formula, symmetry, method, result
Ir2NiY2, "Immm, #71", r²SCAN, plasma frequency 3.32 eV; √⟨v_F²⟩ 3.96 ×10⁵ m/s; product of electrical resistivity ρ and carrier mean free path λ 19.1 ×10⁻¹⁶ Ω m²; min. plasma freq. 2.66 eV; maximum plasma frequency 3.76 eV; ρ × λ (best axis) 15.8 ×10⁻¹⁶ Ω m²
Ga5RhY, "P4/mmm, #123", r²SCAN, plasma frequency 5.17 eV; √⟨v_F²⟩ 8.36 ×10⁵ m/s; product of electrical resistivity ρ and carrier mean free path λ 16.3 ×10⁻¹⁶ Ω m²; min. plasma freq. 4.39 eV; maximum plasma frequency 5.52 eV; ρ × λ (best axis) 14.4 ×10⁻¹⁶ Ω m²
B2Ir5Mg2Pt, "P4/mbm, #127", r²SCAN, plasma frequency 3.92 eV; √⟨v_F²⟩ 3.76 ×10⁵ m/s; product of electrical resistivity ρ and carrier mean free path λ 13.6 ×10⁻¹⁶ Ω m²; min. plasma freq. 2.64 eV; maximum plasma frequency 5.66 eV; ρ × λ (best axis) 6.78 ×10⁻¹⁶ Ω m²
As2Au2Ba, "P2_1/m, #11", r²SCAN, plasma frequency 3.67 eV; √⟨v_F²⟩ 5.54 ×10⁵ m/s; product of electrical resistivity ρ and carrier mean free path λ 22.0 ×10⁻¹⁶ Ω m²; min. plasma freq. 2.17 eV; maximum plasma frequency 4.36 eV; ρ × λ (best axis) 16.2 ×10⁻¹⁶ Ω m²
La2Ir4InGa3, P-4m2, r²SCAN, plasma frequency 3.72 eV; √⟨v_F²⟩ 5.16 ×10⁵ m/s; product of electrical resistivity ρ and carrier mean free path λ 18.9 ×10⁻¹⁶ Ω m²; min. plasma freq. 3.18 eV; maximum plasma frequency 3.96 eV; ρ × λ (best axis) 16.4 ×10⁻¹⁶ Ω m²
Ga2RuTi2, "P4/mbm, #127", r²SCAN, plasma frequency 1.17 eV; √⟨v_F²⟩ 2.30 ×10⁵ m/s; product of electrical resistivity ρ and carrier mean free path λ 87.8 ×10⁻¹⁶ Ω m²; min. plasma freq. 1.02 eV; maximum plasma frequency 1.44 eV; ρ × λ (best axis) 59.6 ×10⁻¹⁶ Ω m²
Cu2Pt3Ti2, "C2/m, #12", r²SCAN, plasma frequency 3.74 eV; √⟨v_F²⟩ 3.92 ×10⁵ m/s; product of electrical resistivity ρ and carrier mean free path λ 15.3 ×10⁻¹⁶ Ω m²; min. plasma freq. 3.34 eV; maximum plasma frequency 4.06 eV; ρ × λ (best axis) 13.2 ×10⁻¹⁶ Ω m²
Y6C4Te, Cmcm, r²SCAN, plasma frequency 1.47 eV; √⟨v_F²⟩ 2.70 ×10⁵ m/s; product of electrical resistivity ρ and carrier mean free path λ 66.2 ×10⁻¹⁶ Ω m²; min. plasma freq. 0.85 eV; maximum plasma frequency 2.07 eV; ρ × λ (best axis) 36.7 ×10⁻¹⁶ Ω m²
Sr2GaSbP, P21/m, r2SCAN+rVV10, plasma frequency 2.22 eV; √⟨v_F²⟩ 3.65 ×10⁵ m/s; product of electrical resistivity ρ and carrier mean free path λ 38.6 ×10⁻¹⁶ Ω m²; min. plasma freq. 0.68 eV; maximum plasma frequency 3.38 eV; ρ × λ (best axis) 16.8 ×10⁻¹⁶ Ω m²
MgRhIrGe, F-43m, r²SCAN, plasma frequency 3.91 eV; √⟨v_F²⟩ 4.53 ×10⁵ m/s; product of electrical resistivity ρ and carrier mean free path λ 18.8 ×10⁻¹⁶ Ω m²
Sc3Pd2Ga3, P-62m, r²SCAN, plasma frequency 4.02 eV; √⟨v_F²⟩ 4.48 ×10⁵ m/s; product of electrical resistivity ρ and carrier mean free path λ 14.9 ×10⁻¹⁶ Ω m²; min. plasma freq. 2.83 eV; maximum plasma frequency 5.70 eV; ρ × λ (best axis) 7.98 ×10⁻¹⁶ Ω m²
Ti2CoIr2CuGa2, P-4m2, r²SCAN, plasma frequency 3.50 eV; √⟨v_F²⟩ 3.42 ×10⁵ m/s; product of electrical resistivity ρ and carrier mean free path λ 14.2 ×10⁻¹⁶ Ω m²; min. plasma freq. 3.44 eV; maximum plasma frequency 3.52 eV; ρ × λ (best axis) 14.1 ×10⁻¹⁶ Ω m²
Al2Ca3Sn3, "Pnma, #62", r²SCAN, plasma frequency 0.98 eV; √⟨v_F²⟩ 4.12 ×10⁵ m/s; product of electrical resistivity ρ and carrier mean free path λ 222 ×10⁻¹⁶ Ω m²; min. plasma freq. 0.60 eV; maximum plasma frequency 1.22 eV; ρ × λ (best axis) 152 ×10⁻¹⁶ Ω m²
GaSiTi2, "P2_1/m, #11", r²SCAN, plasma frequency 3.34 eV; √⟨v_F²⟩ 3.64 ×10⁵ m/s; product of electrical resistivity ρ and carrier mean free path λ 16.5 ×10⁻¹⁶ Ω m²; min. plasma freq. 2.55 eV; maximum plasma frequency 4.32 eV; ρ × λ (best axis) 9.79 ×10⁻¹⁶ Ω m²
CuNiZn2, "Pmmn, #59", r²SCAN, plasma frequency 6.88 eV; √⟨v_F²⟩ 7.63 ×10⁵ m/s; product of electrical resistivity ρ and carrier mean free path λ 8.36 ×10⁻¹⁶ Ω m²; min. plasma freq. 5.65 eV; maximum plasma frequency 7.72 eV; ρ × λ (best axis) 6.84 ×10⁻¹⁶ Ω m²
S4Te2Zr3, "P3m1, #156", r2SCAN+rVV10, plasma frequency 1.04 eV; √⟨v_F²⟩ 2.85 ×10⁵ m/s; product of electrical resistivity ρ and carrier mean free path λ 157 ×10⁻¹⁶ Ω m²; min. plasma freq. 0.22 eV; maximum plasma frequency 1.27 eV; ρ × λ (best axis) 110 ×10⁻¹⁶ Ω m²
HfMgTa, "Cmme, #67", r²SCAN, plasma frequency 4.37 eV; √⟨v_F²⟩ 4.10 ×10⁵ m/s; product of electrical resistivity ρ and carrier mean free path λ 11.6 ×10⁻¹⁶ Ω m²; min. plasma freq. 2.48 eV; maximum plasma frequency 5.45 eV; ρ × λ (best axis) 7.36 ×10⁻¹⁶ Ω m²
Mn2Rh4GaAl, P4/mmm, r²SCAN, plasma frequency 4.02 eV; √⟨v_F²⟩ 4.27 ×10⁵ m/s; product of electrical resistivity ρ and carrier mean free path λ 14.0 ×10⁻¹⁶ Ω m²; min. plasma freq. 3.93 eV; maximum plasma frequency 4.06 eV; ρ × λ (best axis) 13.7 ×10⁻¹⁶ Ω m²
AuLa2Zn16, "R3m, #160", r²SCAN, plasma frequency 3.50 eV; √⟨v_F²⟩ 5.24 ×10⁵ m/s; product of electrical resistivity ρ and carrier mean free path λ 22.9 ×10⁻¹⁶ Ω m²; min. plasma freq. 3.39 eV; maximum plasma frequency 3.55 eV; ρ × λ (best axis) 21.7 ×10⁻¹⁶ Ω m²
FeMoTaV, "F-43m, #216", r²SCAN, plasma frequency 4.86 eV; √⟨v_F²⟩ 4.93 ×10⁵ m/s; product of electrical resistivity ρ and carrier mean free path λ 10.9 ×10⁻¹⁶ Ω m²; spin polarization P of the electric current -6 %
Ba2LaMg, "P4mm, #99", r²SCAN, plasma frequency 1.69 eV; √⟨v_F²⟩ 2.38 ×10⁵ m/s; product of electrical resistivity ρ and carrier mean free path λ 46.7 ×10⁻¹⁶ Ω m²; min. plasma freq. 0.95 eV; maximum plasma frequency 1.95 eV; ρ × λ (best axis) 35.7 ×10⁻¹⁶ Ω m²
Zr3Ti2Sn3, P63/mcm, r²SCAN, plasma frequency 2.26 eV; √⟨v_F²⟩ 2.80 ×10⁵ m/s; product of electrical resistivity ρ and carrier mean free path λ 28.5 ×10⁻¹⁶ Ω m²; min. plasma freq. 1.97 eV; maximum plasma frequency 2.74 eV; ρ × λ (best axis) 19.7 ×10⁻¹⁶ Ω m²
AgPt5Zn4, "P4/mmm, #123", r²SCAN, plasma frequency 7.11 eV; √⟨v_F²⟩ 10.6 ×10⁵ m/s; product of electrical resistivity ρ and carrier mean free path λ 10.8 ×10⁻¹⁶ Ω m²; min. plasma freq. 7.06 eV; maximum plasma frequency 7.13 eV; ρ × λ (best axis) 10.2 ×10⁻¹⁶ Ω m²
Co2NiTi6, "Fmmm, #69", r²SCAN, plasma frequency 3.76 eV; √⟨v_F²⟩ 3.37 ×10⁵ m/s; product of electrical resistivity ρ and carrier mean free path λ 12.5 ×10⁻¹⁶ Ω m²; min. plasma freq. 3.39 eV; maximum plasma frequency 3.99 eV; ρ × λ (best axis) 11.3 ×10⁻¹⁶ Ω m²